At the SevenNet-0+D3(BJ) (machine-learned potential) level, monoclinic Cd2MgSe3 in #12 shows a volume of the unit cell (Z = 4) of 526.2 Å³ and a volume per atom of 21.92 Å³. At the HSE06 hybrid DFT level, trigonal C4MoNbSi2 in #156 shows a volume of the unit cell (Z = 1) of 94.83 Å³. According to SCAN+rVV10, YNi2Zn4 in I4/mmm has a volume of the unit cell of 197.9 Å³ and a number of atoms in the cell of 14. According to r2SCAN+D3(BJ)-ATM, orthorhombic copper germanium sulfide in #44 has a volume of the unit cell (12 atoms) of 216.9 Å³. According to r2SCAN meta-GGA, tetragonal IrMo2V5 in #139 has a volume of the unit cell (Z = 2) of 220.6 Å³. According to HSE06 hybrid DFT, orthorhombic Al5As3S3 in #25 has a volume of the unit cell of 252.9 Å³ and a number of atoms in the cell of 11. At the PET-OMAD-S (machine-learned potential) level, monoclinic Hf2N3Ti in #12 shows a volume of the unit cell (24 atoms) of 257.9 Å³ and a volume per atom of 10.75 Å³. According to MACE-MPA-0 (machine-learned potential), trigonal Ni5Pd in #164 has a volume of the unit cell (Z = 1) of 70.91 Å³. According to MACE-MPA-0 (machine-learned potential), monoclinic Al3N6Sc2Y in #8 has a volume of the unit cell (24 atoms) of 269.5 Å³. According to rev-vdW-DF2, SiSb2Te4 in R-3m has a volume of the unit cell (hexagonal axes) of 636.3 Å³ and a number of atoms in the cell of 21. According to DFT (PBEsol), monoclinic Ag3Nb8Pd in #12 has a volume of the unit cell of 405.6 Å³ and a number of atoms in the cell of 24. According to DFT-LDA, trigonal PS2 in #164 has a volume of the unit cell (Z = 1) of 51.21 Å³. At the SCAN level, monoclinic ordered HfMo0.5W0.5O5 in #6 shows a volume of the unit cell (14 atoms) of 177.8 Å³ and a volume per atom of 12.70 Å³. At the rev-vdW-DF2 level, orthorhombic Ag3CaGa2 in #65 shows a volume of the unit cell (Z = 2) of 238.6 Å³. At the r2SCAN meta-GGA level, tetragonal BaPd2Se3 in #92 shows a volume of the unit cell of 649.4 Å³ and a number of atoms in the cell of 24. According to MS-B86bl, LuPt2Al2 in P4/nmm has a volume of the unit cell of 177.4 Å³ and a number of formula units Z of 2. At the r2SCAN meta-GGA level, monoclinic AlBaO4Rh in #11 shows a volume of the unit cell (Z = 2) of 187.3 Å³. At the DFT-LDA level, rhombohedral ClITl2 in #166 shows a volume of the unit cell (hexagonal axes) of 404.5 Å³ and a number of formula units Z of 3. At the r2SCAN+rVV10 level, La3SbAs in Pnma shows a volume of the unit cell of 636.8 Å³ and a number of formula units Z of 4. According to r2SCAN meta-GGA, rhombohedral Ba4GeMn8O27Sr5 in #166 has a volume of the unit cell (hexagonal axes, Z = 3) of 1723 Å³ and a volume per atom of 12.76 Å³. At the r2SCAN meta-GGA level, rhombohedral O6PbSnTi2 in #160 shows a volume of the unit cell (hexagonal axes, Z = 3) of 378.3 Å³. According to PBE+U, cubic Gd6Ge7Ni16 in #225 has a volume of the unit cell of 1739 Å³, a number of atoms in the cell of 116 and a volume per atom of 14.99 Å³. At the DFT (PBEsol) level, Pt4TiSi3 in Pm shows a volume of the unit cell (8 atoms) of 123.1 Å³ and a volume per atom of 15.39 Å³. At the HSE06 hybrid DFT level, tetragonal MoNbSi5Ti in #123 shows a volume of the unit cell (8 atoms) of 114.9 Å³.